First-principles data

According to r2SCAN meta-GGA, NiRhPt2 [P4/mmm] has a d ln M/d ln V of 1.89 and a B of 241 GPa.

At the r²SCAN+rVV10 level, Fm-3m ThGe(100) on Fm-3m Al(100) shows a work of separation W_sep of 1.79 J m-2, a shortest interatomic distance across the interface of 2.55 Å and a contact potential difference Φ(film) − Φ(substrate) of -0.602 eV.

At the r2SCAN meta-GGA level, TiV7O12(001) surface [P1] (terminated by 2 O over 2 V) shows a surface energy γ̄ (mean of top and bottom surfaces) of 1.44 J m-2 and a mean tensile surface stress τ (in-plane average) of 0.9 N/m.

According to rVV10, ordered Sn0.8Ge0.2SSe [Cm] has an E_form of -0.3 eV atom⁻¹.

According to r2SCAN meta-GGA, MgHf4S8 [C2/m] has a density of electronic states at εF of 0.33 per eV per atom.

At the r²SCAN+rVV10 level, Zr2SnO6 [Pc] shows a volumetric mass density of 6.24 g/cm³, an E_hull (compound itself excluded from the hull) of 36 meV per atom and a cohesive energy Ec of 6.76 eV atom⁻¹.

According to r2SCAN meta-GGA, Cs2KNpO4 [P2/m] has a Np-site μ_spin magnitude (incl. SOC) of 1.61 μB and a net spin magnetisation including spin-orbit coupling of 1.90 μB per formula unit.

According to r2SCAN meta-GGA, TaMn3 [P3m1] has a total magnetic moment per atom of 0.0 Bohr magnetons per atom.

According to r²SCAN+rVV10, C10H24Mn2O14 [P-1] has a paramagnetic Curie–Weiss temperature of -5.8 K.

At the DFT (PBEsol) level, V substituting for Mo (site 4 of 5) in Ta2WMo5N8 [P3m1] (6.67% V) shows an electronic DOS in a window of about ±0.4 eV centered on the Fermi energy of 0.355 states/eV per atom.

At the r2SCAN meta-GGA level, Zr2Co3Ge4 [Cmce] shows a maximum on-site magnetic moment of 0.74 μB, a spontaneous magnetization of 0.00 T, a modulus of the electron spin polarization P(EF) of 0.00 % and a magnetic energy difference ΔE = E_other − EFM (lowest-energy other order) of -6 meV per magnetic atom.

At the r2SCAN meta-GGA level, Pm3Sm5N8 [R-3m] shows an electron effective mass m* of 0.13 m0.